Computed values

With HSE06, we obtain for CrSnSe₃ (space group R3̄, #148) a calculated E_gap of 0.90 eV.
Calculations on Mg₆SeS₅ (space group C2/m, #12) with r2SCAN yield a frequency of the highest polar LO mode of 393 cm^-1.
Calculations on Ba2TiSnS6 (space group P4mm) with PBEsol yield a density of states N(E) averaged over approximately EF ± 0.2 eV of 0.247 states/eV per atom.
With r2SCAN, we obtain for ScHf₂NiCu₂Al₃ (space group Amm2, #38) a ρ × λ (worst axis) of 23.5 ×10⁻¹⁶ Ω m².
Calculations on Y₃Mg₂Au₄ (space group Amm2, #38) with r2SCAN yield a real relative permittivity (n² − k²) at 633 nm of -4.4 and an optical dielectric constant (imaginary part, 633 nm) of 17.
With r²SCAN+U, we obtain for Sr₃Mn₂HfO₉ (space group P3̄m1, #164) a shortest Mn–O distance of 1.88 Å, a shortest Hf–O distance of 2.04 Å and a shortest Sr–O distance of 2.67 Å.
Calculations on p-type transport in KYGeS₄ (space group P2₁, #4) with r²SCAN + spin-orbit coupling yield an absolute Seebeck coefficient S(T = 600 K) at doping level N = 1e+18 cm⁻³ of 663 μV K⁻¹, an absolute Seebeck coefficient S(T = 600 K) at doping level N = 1e+19 cm⁻³ of 465 μV K⁻¹, an absolute Seebeck coefficient S(T = 600 K) at doping level N = 1e+20 cm⁻³ of 270 μV K⁻¹ and an absolute Seebeck coefficient S(T = 600 K) at doping level N = 1e+21 cm⁻³ of 102 μV K⁻¹.
With r2SCAN, we obtain for one nickel and one zinc atom with their lattice sites swapped in ZnNiCr₄S₈ (space group F4̄3m, #216) (charge: 0) a formation energy of a pair of neighbouring anti-site defects of -0.01 eV.
With r²SCAN+rVV10, we obtain for C₁₅H₁₉ClO₃ (space group P1̄, #2) a shortest C–H distance of 1.08 Å, a shortest C–O distance of 1.21 Å, a shortest C–C distance of 1.38 Å and a shortest C–Cl distance of 1.73 Å.
With r2SCAN, we obtain for CuHg2GaTe4 (space group I-42m) an E_form of -0.26 eV per atom.
Calculations on holes in MgZnSe2 (space group Cm) with HSE06 + spin-orbit coupling yield an absolute Seebeck coefficient S(T = 300 K) at doping level N = 1e+18 cm⁻³ of 541 μV K⁻¹, an absolute Seebeck coefficient S(T = 300 K) at doping level N = 1e+19 cm⁻³ of 345 μV K⁻¹, an absolute Seebeck coefficient S(T = 300 K) at doping level N = 1e+20 cm⁻³ of 165 μV K⁻¹ and an absolute Seebeck coefficient S(T = 300 K) at doping level N = 1e+21 cm⁻³ of 53 μV K⁻¹.
With PBEsol, we obtain for SrCaNI (space group P-3m1) (-1.5% biaxial strain in the (0001) plane, other dimensions held) a lowest optical phonon frequency at Γ (imaginary shown as negative) of 50.81 cm^-1, an ε∞ (isotropic average) of 5.888, a mean long-wavelength refractive index of 2.426 and a linear birefringence (e-ray index minus o-ray index) of 0.012.
With r²SCAN with HSE06 band edges, we obtain for a H interstitial defect in double perovskite strontium magnesium tungstate (space group I4/m, #87) (under the most favorable growth conditions for the defect) (remark: further charges may be stable) a defect formation energy ΔHD,q (q = +1, EF = EV) of -1.57 eV, a defect formation energy ΔHD,q (q = 0, EF = EV) of 2.03 eV and a defect formation energy ΔHD,q (q = -1, EF = EV) of 6.56 eV.
Calculations on magnesium metastannate (space group P2₁/m, #11) (-2.4% [010] uniaxial strain) with LDA yield a lowest optical phonon frequency at Γ (imaginary shown as negative) of 94.74 cm^-1.
Calculations on CsCe₂S₄ (space group Pnma, #62) with r²SCAN+rVV10 yield a mean net atomic charge of Cs from Bader analysis of 0.79 e, a mean net atomic charge of Ce from Bader analysis of 1.97 e and a mean net atomic charge of S from Bader analysis of -1.18 e.
Calculations on strontium zinc oxysulfide (space group Cmcm, #63) with HSE06 yield an E_form of -1.89 eV per atom.
With r²SCAN+rVV10 shifted to the HSE06 gap, we obtain for NbS2Br2 (space group C2/m) a calculated offset of the absorption onset above the band gap of 0.50 eV, a direct absorption edge (α = 10 μm⁻¹) of 3.59 eV, a direct absorption coefficient at 589 nm of 0.00 per μm and an ideal PCE at 0.5 μm absorber thickness (direct transitions only) of 7.7 %.
With r2SCAN, we obtain for a 2D sheet of GST124 (space group Pbam, #55) (1-layer) (remark: doubtful: it includes the strain energy of another functional's geometry) an E_form of 0.01 eV per atom.
With r2SCAN, we obtain for CaZrIrO₆ (space group P3̄1c, #163) an E_form of -2.27 eV per atom.
Calculations on Al₂NP (space group Pmn2₁, #31) ((001) in-plane biaxial strain of +1%) with PBEsol yield a lowest optical phonon frequency at Γ (imaginary shown as negative) of 82.43 cm^-1, an average lattice thermal conductivity at 300 K of 26.52 W/(m K) and an average lattice thermal conductivity of the isotopically pure crystal at 300 K of 26.52 W/(m K).
Calculations on Rb₃BiNp₂Te₆ (space group C2/m, #12) with r²SCAN+rVV10 yield an EFG tensor eigenvalue Vzz for Bi of -9.44 ×10²¹ V/m², an electric field gradient asymmetry η at the bismuth nucleus of 0.35, a magnitude of the Bi quadrupole coupling constant of 96.4 MHz and a highest-frequency Bi NQR line of 15.9 MHz.
Calculations on SrHg₄Ge₃ (space group P4/mmm, #123) with HSE06 yield a calculated E_gap of 0.00 eV.
Calculations on uranium trioxide (space group Cmcm, #63) with r²SCAN+rVV10 yield an E_form of -3.14 eV per atom. As measured, UO3 (amorphous) has a formation enthalpy of -288.8 kcal/mol (298 K).
With HSE06, we obtain for Tl3In3VBr8 (space group R-3m) a calculated E_gap of 2.09 eV.
Calculations on Ag₅Ni₂F₁₂ (space group C2/m, #12) with r²SCAN+U and HSE06 yield an ε∞ of 3.59, an ionic contribution to the dielectric constant of 5.05, a refractive index of 1.90, an optical anisotropy Δn of 0.333, a reflectance R (hν < Eg) of 0.096 and a high-frequency polarizability α∞ of 29.1 Å³ per formula unit.
With HSE06, we obtain for the K–Ga complex (K_Sn–Ga_Sn) in α-tin monoxide (space group P4/nmm, #129) a (2-/0) CTL above the VBM of 0.46 eV and a (2-/0) CTL below the CBM of 0.15 eV.
Calculations on lithium trihydrogen selenite (space group Pc, #7) with MS2 yield an E_form of -1.05 eV per atom. In the lab, Li(H2SeO3)(HSeO3) (Pc) shows a formation enthalpy of -1371.7 kJ/mol (single crystal, 298.15 K, solution calorimetry).
Calculations on Er replacing La in La₂MgNiO₆ (space group R3̄, #148) with r²SCAN with HSE06 band edges (remark: further charges may be stable; 4f levels left out) yield a (0/2+) CTL above the VBM of 0.28 eV and a (0/2+) CTL below the CBM of 2.40 eV.
Calculations on C₂₆H₁₈Br₂N₂Ni (space group P1̄, #2) with HSE06 yield a calculated smallest direct gap of 3.53 eV and a calculated SOC-corrected band gap of 3.49 eV.
Calculations on Ta₈Rh (space group I4/mmm, #139) with r²SCAN+SOC yield a calculated E_gap of 0.00 eV.
With r2SCAN, we obtain for Ba₅Au₃ (space group P6₃/mcm, #193) an E_form of -0.59 eV per atom.
With PBEsol, we obtain for UPd₂Ge₂ (space group I4/mmm, #139) a calculated density of 11.33 g cm⁻³, a mean nearest-neighbor separation of 2.575 Å, a length of lattice vector a of 4.082 Å, a c of 10.49 Å and a mean Ge-site bond distance (CN = 5) of 2.471 Å. In experiments on it, a = 4.2, c = 10.23 Å (ThCr2Si2 type).